compound  space group  case  functional  result
MgBaO2  #129  La_Ba center  HSE06  transition level ε(0/+) measured from the VBM 4.17 eV; transition level ε(0/+) measured down from the CBM 0.02 eV
RbNbTe2  P63/mmc  -  r²SCAN  shear modulus μ 29 GPa; Young's modulus E 72 GPa
Ga2Ca4N  #141  -  r²SCAN  volume-normalised absorption cross-section of a small spherical particle in water over 400–700 nm 18 μm²/μm³; volume-normalised absorption cross-section of a small spherical particle in water over 700–1350 nm 4.7 μm²/μm³
LaMgBi2  P4/mmm  -  r2SCAN+rVV10  magnitude of the Mg quadrupole coupling constant 2.34 MHz; Mg NQR frequency ν_NQR (highest line) 0.703 MHz; principal component of the electric field gradient at the bismuth site 67.9 ×10²¹ V/m²; bismuth electric field gradient (EFG) asymmetry parameter 0.17; magnitude of the Bi quadrupole coupling constant 693 MHz; Bi NQR frequency ν_NQR (highest line) 115 MHz
Cd3Mg2TeS4  #119  F_S center, Wyckoff position 4f (0, 0.5, 0.64), growth conditions most favorable for the defect  r2SCAN+rVV10 with HSE06 band edges  defect formation energy at mid-gap 1.47 eV
CoNiTa4  #97  [001] axis strained by +1.5%, remaining dimensions unchanged  LDA  calculated band gap 0.0 eV
Li2Rb3I5  #71  (0 1 0)-oriented surface, film thickness 12.2 Å  HISS  VBM depth below vacuum 6.3 eV
chromite (FeCr2O4)  -  -  BLYP  Fe spin moment 3.12 Bohr magnetons; Cr spin moment 2.41 Bohr magnetons
Nb2NiTe5  Cmcm  -  r2SCAN+rVV10  plasma frequency 1.00 eV; Fermi velocity v_F (rms) 2.05 ×10⁵ m/s; λ × ρ_0 117 ×10⁻¹⁶ Ω m²; lowest free-carrier plasma energy 0.33 eV; Drude plasma energy (maximum over directions) 1.47 eV; ρ_0λ along the best axis 59.9 ×10⁻¹⁶ Ω m²
HgNa4P2  #166  P_Hg center  r2SCAN+rVV10 with HSE06 band edges  transition level ε(0/+) measured from the VBM 0.45 eV; transition level ε(0/+) measured down from the CBM 1.13 eV; transition level ε(−/0) measured from the VBM 1.42 eV; transition level ε(−/0) measured down from the CBM 0.16 eV
GaWMoO6  Pc  -  r2SCAN+U  principal component of the electric field gradient at the gallium site -3.63 ×10²¹ V/m²; gallium electric field gradient (EFG) asymmetry parameter 0.94; magnitude of the Ga quadrupole coupling constant 15.0 MHz; Ga NQR frequency ν_NQR (highest line) 8.53 MHz; principal component of the electric field gradient at the tungsten site -13.2 ×10²¹ V/m²; tungsten electric field gradient (EFG) asymmetry parameter 0.34
CuLaGe  #194  -  r²SCAN  K_0 83 GPa
Pt2Sr3O6  #15  calculated at 600 K  r²SCAN  phonon frequency below which 50% of the heat is carried 58 cm⁻¹; phonon frequency below which 90% of the heat is carried 175 cm⁻¹
C6H13NO4  #13  -  r2SCAN+rVV10  principal component of the electric field gradient at the nitrogen site -2.30 ×10²¹ V/m²; nitrogen electric field gradient (EFG) asymmetry parameter 0.85; magnitude of the N quadrupole coupling constant 1.14 MHz; N NQR frequency ν_NQR (highest line) 1.09 MHz
GaCu8Mg3  #160  -  r²SCAN  3d orbital population per Cu atom (occupied states) 9.8; copper 3d band centre (filled states only, Fermi level at zero) -3.15 eV; 4s orbital population per Ga atom (occupied states) 1.5; gallium 4s band centre (filled states only, Fermi level at zero) -6.18 eV; 4p orbital population per Ga atom (occupied states) 3.0; gallium 4p band centre (filled states only, Fermi level at zero) -3.33 eV
Co3Ga4  C2/m  -  r²SCAN  cell volume per atom 13 Å³ per atom